Computed values

Cs3RhF6 [Fm-3m] by DFT-r2SCAN -> computed hydrostatic band-gap deformation potential (∂Eg/∂ ln V) -1.23 eV, bandgap shift per unit pressure 34.3 meV per GPa, computed dE_g^dir/d ln V -1.52 eV